Within r²SCAN, Ba2ZnGa2 (Immm) is found to have an elastic constant (C44) of 13.8 GPa, an elastic constant (C55) of 0.9 GPa and an elastic constant (C66) of 24.1 GPa.
Within r2SCAN+rVV10, Sn2SeS3 (#8) is found to have an elastic constant (C11) of 33.5 GPa, an elastic constant (C12) of 15.8 GPa, an elastic constant (C13) of 28.3 GPa, an elastic constant (C22) of 128 GPa, an elastic constant (C23) of 30.1 GPa and an elastic constant (C33) of 88.7 GPa.